First-principles data

At the r2SCAN+rVV10 level, Br6 Pb1 Rb1 Tb1 [P-31c, #163] shows a density of states effective mass for electrons of 9.2 m_e, an effective density of states in the conduction band at 300 K of 7e+20 cm^-3, a gap to the next-higher conduction band of 0.00 eV, a valence-band hole effective mass of 9.4 m_e, a valence-band density-of-states effective mass of 14 m_e and a N_v at 300 K of 1.4e+21 cm^-3.
According to r²SCAN, spinel nickel germanate (+2% biaxial strain in (001), no Poisson relaxation) has a frequency of the lowest Γ-point optical mode (negative values denote imaginary frequencies) of 152.6 cm⁻¹.
According to HISS, Bi1 Ga5 P4 [R3m, #160] has a mean atomic volume of 21.9 A^3/atom.
At the r2SCAN + SOC level, holes in sodium triniobate [Ibam, #72] shows an absolute Seebeck coefficient S(T = 300 K) at doping level N = 1e+18 cm⁻³ of 701 uV/K, an absolute Seebeck coefficient S(T = 300 K) at doping level N = 1e+19 cm⁻³ of 503 uV/K, an absolute Seebeck coefficient S(T = 300 K) at doping level N = 1e+20 cm⁻³ of 304 uV/K and an absolute Seebeck coefficient S(T = 300 K) at doping level N = 1e+21 cm⁻³ of 106 uV/K.
According to r²SCAN, Mg2 Pd1 Zn1 [Cmcm, #63] has an elastic stiffness C44 of 29.4 GPa, an elastic stiffness C55 of 27.1 GPa and an elastic stiffness C66 of 36.8 GPa.
At the r2SCAN+U level, NaLaCoWO6 [P21] shows an occupation n_5d per W atom of 3.0, a band center ε_5d − E_VBM of occupied W states of -4.91 eV, an occupation n_2p per O atom of 4.9 and a band center ε_2p − E_VBM of occupied O states of -2.97 eV.
At the HSE06 + SOC level, electrons in Sr3Ga3N5 [P-1] shows an absolute Seebeck coefficient S(T = 300 K) at doping level N = 1e+18 cm⁻³ of -311 uV/K, an absolute Seebeck coefficient S(T = 300 K) at doping level N = 1e+19 cm⁻³ of -134 uV/K and an absolute Seebeck coefficient S(T = 300 K) at doping level N = 1e+20 cm⁻³ of -36 uV/K.
At the r²SCAN level, CaAu8Al4 [I4/mmm] shows an average Ca Bader charge of 1.47 e, an average Au Bader charge of -1.11 e and an average Al Bader charge of 1.86 e.
At the HSE level, ordered In0.6Ga0.4Bi [P4/mmm, #123] (remark: doubtful) shows a near-Fermi-level density of states (DOS, window half-width ≈ 0.2 eV) of 0.430 states/eV per atom.
According to HSE, Eu1 Gd1 H6 Na1 [P3, #143] has a calculated minimum direct band gap of 1.72 eV.
According to r²SCAN, neutral antisite calcium on the chromium sublattice (CaCr) in B6 Ca1 Cr2 [Immm, #71] (27-atom host supercell) has an average outward displacement of the defect's nearest neighbors of 0.122 Å and a maximum atomic displacement in the host lattice of 0.605 Å.
At the HSE06 with independent particles, at long wavelengths level, Cu2 Se4 Si1 Sr1 [I222, #23] shows a Δn(ω→0) (IPA on HSE06 bands) of 0.105 and a n(0) (HSE06, IPA) of 2.49.
According to r2SCAN + SOC, holes in Al1 In1 Se3 Te1 Zn1 [P1, #1] has a maximum PF/τ at 300 K with a Seebeck coefficient of at least 100 μV/K in magnitude of 7.8 ×10¹⁰ W/(m K² s).
According to HSE06 + SOC, holes in Se2 Te1 [P-3m1, #164] has a maximum power factor per unit relaxation time (PF/τ) at 300 K of 26 ×10¹⁰ W/(m K² s), a maximum power factor per unit relaxation time (PF/τ) at 600 K of 94 ×10¹⁰ W/(m K² s) and a maximum power factor per unit relaxation time (PF/τ) at 900 K of 150 ×10¹⁰ W/(m K² s).
At the r²SCAN level, a neutral aluminum vacancy (VAl) in Fe2AlB2 MAB phase (at the Al-rich extreme) shows an unrelaxed formation energy E_f of 2.97 eV.
At the HSE06+D3 level, C6H5FN2S2 [P2_1/c, #14] shows a calculated electronic band gap of 3.86 eV.
At the r²SCAN level, La3 Mg4 Pt4 [Immm, #71] shows an average volume of lanthanum atoms by Bader partitioning of 22.4 Å^3, an average volume of magnesium atoms by Bader partitioning of 7.1 Å^3 and an average volume of platinum atoms by Bader partitioning of 38.0 Å^3.
At the r²SCAN level, Au1 Bi2 Pd9 [P4/mmm, #123] shows a DOS at E_F with SOC of 0.52 per eV per atom.
At the r²SCAN level, Al5 N2 P3 [R3m, #160] shows a lattice parameter a of 3.552 Å, a unit-cell edge length c of 44.31 Å, a ρ of 2.632 g/cm³ and an average nearest-neighbor distance of 2.088 Å.
At the r²SCAN level, Ge1 Na4 Sn1 Zn2 [Amm2, #38] shows an electric field gradient (EFG) V_zz at germanium nuclei of -0.94 ×10²¹ V/m², a germanium electric field gradient (EFG) asymmetry parameter of 0.48, a modulus of the germanium nuclear quadrupole coupling e²Qq/h of 4.47 MHz and a highest nuclear quadrupole resonance frequency of germanium of 0.731 MHz.
At the r2SCAN+U level, MnSnF4 [P-1] shows an absolute local spin moment on Mn including SOC of 4.23 Bohr magnetons.
According to r2SCAN+rVV10, AsP [C2/m] has a mean atomic volume of 21.6 A^3/atom.
At the r²SCAN level, Sr2NiIrIn4 [Amm2] shows an elastic stiffness C44 of 29.8 GPa, an elastic stiffness C55 of 29.9 GPa and an elastic stiffness C66 of 55.0 GPa.
At the r2SCAN+U level, K3 Np1 O6 Sr2 [C2/m, #12] shows an absolute local spin moment on Np including SOC of 1.73 Bohr magnetons and a total spin magnetic moment with spin-orbit coupling of 1.88 μB per formula unit.
At the r2SCAN with HSE06's shift level, amorphous phosphorus-selenium (12 at.% P and 88 at.% Se) (remark: a learned potential made the glass; this method failed a lab check: Tauc gap, between like materials) shows a calculated Tauc gap energy E_T of 1.525 eV.
At the HSE level, a substitutional nitrogen impurity at the oxygen site next to an oxygen vacancy (NO–VO) in α-aluminium oxide (remark: N_O(+4) may not be converged) shows an E_b for p-type limit, E_F = E_v (> 0 is attractive) of -1.37 eV.
At the r2SCAN+rVV10 level, Pr2TeSe2 [I-42d] shows a heat of formation of -2.01 eV/atom.
According to r²SCAN, a substitutional tungsten impurity at the hafnium site next to interstitial oxygen (W_Hf–O_i) in monoclinic hafnium dioxide [P2_1/c, #14] (remark: W_Hf–O_i(+2) is lower with its parts further apart) has a (0/2+) CTL above the VBM of 0.94 eV.
At the r²SCAN level, Cl6 Tl2 W1 [I4/mmm, #139] shows a ρ of 5.47 g/cm³, an energy above the convex hull of competing phases of -32 meV per atom and a cohesive energy per atom of 3.38 eV/atom.
At the BLYP level, Al1 B1 N2 [P-4m2, #115] ((110) plane strained biaxially by +0.75%) shows an E(ε) − E(0) of 1.287 meV per atom and an average in-plane normal stress (+ tensile, − compressive) of 3.364 GPa.
At the r²SCAN level, rocksalt manganese mononitride shows a reflectance at a wavelength of 450 nm of 40 %, a reflectance at a wavelength of 550 nm of 53 %, a reflectance at a wavelength of 633 nm of 63 % and a reflectance at a wavelength of 650 nm of 65 %.
At the r2SCAN+U level, Mg14 Mn1 O16 V1 [Pmmm, #47] shows a distance to the convex hull of 21 meV per atom and a ρ of 3.84 g/cm³.